{"compound": "InZnPd", "space_group": "Cmcm, No. 63", "method": "r2SCAN meta-GGA", "mean net atomic charge of Pd from Bader analysis [e]": -0.77, "mean net atomic charge of Zn from Bader analysis [e]": 0.28, "mean net atomic charge of In from Bader analysis [e]": 0.49}
{"compound": "VKCl4", "space_group": "I41/amd, No. 141", "method": "r²SCAN+U+rVV10", "ΔHf [eV per atom]": -1.68}